Rb3Ca2W2O8(AsO4) [C2/c], temperature: 300; Boltzmann equation in the hybrid HSE06; mean lattice thermal conductivity in HSE06 at 300 K: 0.86 W/(m K); lattice thermal conductivity in its worst direction at 300 K by the Boltzmann equation in HSE06: 0.68 W/(m K); ratio of the best direction's lattice thermal conductivity to the worst's at 300 K by the Boltzmann equation in HSE06: 1.58; mean width of the phonons, as a share of their frequency, at 300 K by the Boltzmann equation in HSE06: 4.64 %; share of the lattice thermal conductivity that is tunnelling between modes at 300 K by the Boltzmann equation in HSE06: 40.49 %